Computed values

Zr2Ni2Cu2InAl (P-4m2) by DFT (r2SCAN) => bulk modulus 147 GPa
Sc₂RhGe₂ (P4/mbm) by DFT (r2SCAN) => bulk modulus 128 GPa